Formula; Symmetry; Functional; Result
Tl6PaCl12; R-3; r2SCAN+rVV10; "average Bader volume of Tl 31.3 Å3; average Bader volume of Pa 17.7 Å3; average Bader volume of Cl 32.7 Å3"
C6H6As2Cl4N2; P-1, No. 2; r2SCAN+rVV10; "bulk modulus divided by modulus of rigidity 2.09; longitudinal sound velocity vL 2.80 km s⁻¹; shear-wave speed cs 1.51 km s⁻¹; average sound velocity 1.69 km s⁻¹; Debye temperature 206 K; minimum lattice thermal conductivity 0.54 W/mK"